First-principles data

Formula, Symmetry, Theory, Result
L11 PtCu, -, WC, unit cell volume (hexagonal axes) 80.68 Å³; number of atoms in the cell 6
HgSc2S4, Fd-3m, r²SCAN+rVV10, unit cell volume 1243 Å³; number of atoms in the cell 56
tetragonal rutile SnO2, -, r2SCAN, cell volume V 72.87 Å³; number of formula units Z 2
Al2InGa3P6, Cm, PBEsol, unit cell volume 504.2 Å³; number of atoms in the cell 24
KY3ThCoNi2C9, Pc, r2SCAN, unit cell volume 485.5 Å³; number of formula units Z 2
In2GeS5, P1, PBEsol, volume of the unit cell (Z = 1) 218.1 Å³
NiAs-type CuSn, -, CHGNet 0.3.0 (machine-learned potential), volume of the unit cell 77.66 Å³; number of formula units Z 2
Sc3Zn2In3, P-62m, r2SCAN, unit cell volume (8 atoms) 164.2 Å³
rock-salt VC, Fm-3m, PET-OMat-S (machine-learned potential), volume of the conventional unit cell 72.05 Å³; number of atoms in the cell 8; volume per atom 9.006 Å³
Rb4Ta2S11, Pca21, r²SCAN+rVV10, cell volume (Z = 4) 1854 Å³
WMo3, Fm-3m, r2SCAN, cell volume (16 atoms) 251.4 Å³
PrSmO3, P3m1, SevenNet-l3i5 (machine-learned potential), unit cell volume 77.89 Å³; number of formula units Z 1